First-principles data

Within r2SCAN with HSE06 band edges, oxygen replacing nitrogen in α-N4Si3 (P31c) (crystallographic site 6c, frac. coords. [0.0, 0.69, 0.04]) is found to have a PL FWHM (300 K, hole capture, initial charge -1) of 0.83 eV.
Within r2SCAN with HSE06 band edges, Zr on La's site in H-type La2Si2O7 (P-1) (site 2i at 0.24 0.72 0.35) (remark: further charges may be stable) is found to have a PL FWHM (300 K, hole capture, initial charge 0) of 0.73 eV.
Within r2SCAN with HSE06 band edges, an oxygen self-interstitial in rhombohedral O6Sr3W (R-3) is found to have a PL FWHM (300 K, hole capture, initial charge -2) of 0.60 eV.
Antimony replacing tellurium in hexagonal TeZn (P63mc) (2b position, fractional coordinates 1/3, 2/3, 0.47) was studied in r2SCAN+rVV10 with HSE06 band edges, where its PL band width W(300 K) for electron capture by the 0 state equals 0.19 eV.
Aluminum replacing germanium in orthorhombic GeN6Sr7 (Pbcn) was studied in r2SCAN with HSE06 band edges, where its PL band width W(300 K) for electron capture by the 0 state equals 0.46 eV.
Carbon replacing nitrogen in cubic AlLi3N2 (Ia-3) (on the 24d position, fractional coordinates 0.22, 0, 0.25) was studied in r2SCAN with HSE06 band edges, where its PL FWHM (300 K, hole capture, initial charge -1) equals 0.54 eV.
Antisite zirconium on the strontium sublattice in orthorhombic O3SrZr (Pnma) was studied in r2SCAN with HSE06 band edges (remark: further charges may be stable), where its PL FWHM (300 K, hole capture, initial charge +1) equals 0.65 eV.
Within r2SCAN with HSE06 band edges, a vacant sulfur site in rhombohedral MgS (R3m) (position 3a, x/a = 0, y/b = 0, z/c = 0.31) is found to have a PL FWHM (300 K, hole capture, initial charge +1) of 0.65 eV.